First-principles data

Formula  Space group  Method  Result
Ag2Cu5  R-3m  PBEsol  unit cell volume (hexagonal axes) 273.8 Å³; number of atoms in the cell 21
InGaAlN3  Cm  PET-OMAD-S (machine-learned potential)  unit-cell volume (24 atoms) 297.3 Å³
CoCuO$_3$  R$\bar{3}$, No. 148  r2SCAN+rVV10  volume of the conventional unit cell (hexagonal axes) 266.1 Å³; number of atoms in the cell 30
GaY$_2$Si$_2$  Immm, No. 71  r2SCAN  unit cell volume 204.8 Å³; number of formula units Z 2; volume per atom 20.48 Å³
Pb2SSe2Te  P3m1  r2SCAN+rVV10  volume of the conventional unit cell 187.5 Å³; number of formula units Z 1; volume per atom 31.24 Å³
Mn$_2$MgLiGeAs  P4mm, No. 99  r2SCAN  cell volume V 104.3 Å³; number of formula units Z 1
Nb$_2$TaVN$_4$  R$\bar{3}$m, No. 166  MACE-MPA-0 (machine-learned potential)  volume of the unit cell (hexagonal axes) 251.2 Å³; number of formula units Z 3
beta-Cu$_4$Ti  -  r2SCAN+rVV10  cell volume V 243.9 Å³; number of formula units Z 4
TaNi4Al5  P4/mmm  PBEsol  volume of the conventional unit cell (10 atoms) 126.2 Å³
MgPmTlBr$_6$  P$\bar{3}$1c, No. 163  r2SCAN+rVV10  cell volume 619.0 Å³; number of formula units Z 2; volume per atom 34.39 Å³
Nb$_6$PbCs$_2$Cl$_{18}$  R$\bar{3}$, No. 148  r2SCAN+rVV10  unit-cell volume (hexagonal axes) 2024 Å³; number of formula units Z 3
PtSbTe  Pmn21  N12  unit-cell volume (6 atoms) 146.1 Å³; volume per atom 24.35 Å³